- MgVRuRh (space group F-43m): DFT-r2SCAN real part ε_1 of the complex permittivity for 633 nm light 1.2, imaginary relative permittivity (2nk) at 633 nm 47
- bcc vanadium metal, substitutional Sc atom, 1 in 32: DFT-HSE06 ΔE_sub 1.3 eV
- RbPaF6 (space group Cmme): r²SCAN+rVV10 shifted to the HSE06 gap absorption threshold for vertical transitions at α = 1 μm⁻¹ 6.77 eV, theoretical onset–gap separation (E_onset − E_gap) 0.39 eV, absorption threshold for vertical transitions at α = 10 μm⁻¹ 7.04 eV, linear absorption coefficient (direct transitions, 589 nm) 0.00 per μm, η_max of an ideal 0.5 μm thick solar cell (direct transitions only) 0.0 %
- wurtzite aluminium nitride (space group P63mc), Ce on the Al site: DFT-HSE06 trap level E_t − E_v (+1/0) 2.57 eV, trap depth E_c − E_t (+1/0) 3.03 eV
- yttrium cyanamide (space group C2/m), S on the N site, site 4i at 0.01 0 0.24, in equilibrium with the phases into which the crystal would decompose: r²SCAN with HSE06 band edges defect formation energy at mid-gap 3.27 eV
- Cu12Ga3Ge (space group P4/mmm): DFT-r2SCAN CIELAB lightness L* 88, colour parameter a* -2, CIE b* 12, chroma in the CIE L*a*b* colour space 12
- amorphous Si86Y14 oxynitride with 72% N: r²SCAN+rVV10 (remark: a learned potential made the glass; this method failed its lab check; its conductivities tend to be low) Allen-Feldman thermal conductivity at 600 K 1.37 W/(m·K)
- NbRh2Al (space group P4/mmm), on the lattice of MoRh2Al: r²SCAN+rVV10 theoretical bandgap energy 0.0 eV
- C14H9Cl3N2 (space group P-1): DFT-HSE06 theoretical lowest direct bandgap 4.42 eV, theoretical fundamental gap including spin–orbit effects 4.40 eV
- Sr2ZnGa (space group P21/m): DFT-r2SCAN interband contribution to ε_2 at 3 eV 5.3, interband contribution to ε_2 at 5 eV 4.7
- a-Si2N2O, Re on the Si site, mean over sites: DFT-HSE06 (remark: this method missed its lab check in oxides; a learned potential made the glass; only 3 of 6 sites gave a value) vertical transition level (+2 → +1) relative to the valence band maximum 1.09 eV, +2 → +1 charge transition level below the conduction band bottom, atoms fixed in the relaxed structure of charge state +2 3.73 eV
- C16H19NO (space group P-1): r²SCAN+rVV10 shifted to the HSE06 gap absorption threshold for vertical transitions at α = 1 μm⁻¹ 3.63 eV, theoretical onset–gap separation (E_onset − E_gap) 0.06 eV, absorption threshold for vertical transitions at α = 10 μm⁻¹ 3.63 eV, linear absorption coefficient (direct transitions, 589 nm) 0.00 per μm, η_max of an ideal 0.5 μm thick solar cell (direct transitions only) 0.7 %
- C12H16CaN12O16Rb2 (space group C2/m): r²SCAN+rVV10 elastic modulus c44 2.2 GPa, elastic modulus c55 24.3 GPa, elastic modulus c66 5.4 GPa, elastic modulus c15 18.9 GPa, elastic modulus c25 10.8 GPa, elastic modulus c35 10.2 GPa
- MgVN2 (space group R-3m), no spin: DFT-r2SCAN theoretical bandgap energy 0.0 eV
- Pb4SSeTe2 (space group C2/m): PET-MAD-S 1.6 (machine-learned potential) B_0 45 GPa
- LiAgThSe3 (space group Cmcm): r²SCAN + SOC SOC-induced split-off energy of the valence band 0.17 eV, VB spin splitting 0.00 meV, VB spin-splitting coefficient α 0.00 eV Å, spin-splitting energy ΔE (CB) 0.00 meV, spin-splitting strength α in the conduction band 0.00 eV Å
- Ni6Rh2Pt (space group C2/m): DFT-r2SCAN magnetic polarization J 0.79 T, spin polarization at E_F -65 %
- NaLa2TaS2O4 (space group P1): DFT-HSE06 theoretical bandgap energy 3.8 eV
- Fe2PtCu (space group Cmmm): DFT-r2SCAN interband contribution to ε_2 at 3 eV 14, interband contribution to ε_2 at 5 eV 7.1
- AgVO2(IO3)2 (space group Pccn): revPBE (remark: it relaxed far from the starting structure) unit-cell parameter a 11.830 Å, cell length b 20.953 Å, c lattice constant 14.101 Å
- La6FeIn2 (space group I4/mmm): DFT-r2SCAN CIELAB lightness L* 80, colour parameter a* -4, CIE b* 1, chroma in the CIE L*a*b* colour space 4
- SiSn (space group P-3m1), +1% uniaxial strain along [11-20]: DFT-HSE06 strain energy 0.954 meV atom⁻¹, longitudinal stress in uniaxial tension (+) or compression (−) 1.141 GPa
- Ca3Ni2V3O12 (space group I-42d): r²SCAN+U magnetic moment 0.1 μB per atom
- KRa2ReO6 (space group P21/c): DFT-r2SCAN mean atomic volume 17 Å³/atom